Computed values

r²SCAN+rVV10 run on hexagonal Eu3Ge5 (europium germanide) in P-62m finished: net magnetic moment = 0.00 μB per formula unit
r2SCAN run on Hf4CoAg in P4/mmm finished: net magnetic moment = 0.00 μB per formula unit
r2SCAN run on rhombohedral Pd2PtAg intermetallic in R-3m finished: net magnetic moment = 0.71 μB per formula unit
r²SCANh run on monoclinic HfZr3Mo8O32 (hafnium zirconium molybdenum oxide) in C2 finished: net magnetic moment = 0.00 μB per formula unit
PBE0 run on berthierite (FeSb2S4) (remark: in its own antiferromagnetic order) finished: net magnetic moment = 0.00 μB per formula unit
HSE06 run on orthorhombic Y2WO6 (yttrium tungsten oxide) in Pbcn finished: net magnetic moment = 0.00 μB per formula unit
r²SCAN+rVV10 run on monoclinic MgZrTe3 (magnesium zirconium telluride) in P21/m finished: net magnetic moment = 0.00 μB per formula unit
r2SCAN run on tetragonal MgZr3Tc2 intermetallic in P4/mmm finished: net magnetic moment = 0.00 μB per formula unit
optB86b-vdW run on hexagonal ZrSe2 (zirconium selenide) in P63/mmc finished: net magnetic moment = 0.00 μB per formula unit
r2SCAN run on rhombohedral Co11Ir2 intermetallic in R-3m finished: net magnetic moment = 0.00 μB per formula unit
r2SCAN run on tetragonal NiAu intermetallic in P4/nmm (remark: the magnetic order is undecided) finished: net magnetic moment = 0.00 μB per formula unit
r2SCAN run on tetragonal SrRu2As2 (strontium ruthenium arsenide) in I4/mmm finished: net magnetic moment = 0.00 μB per formula unit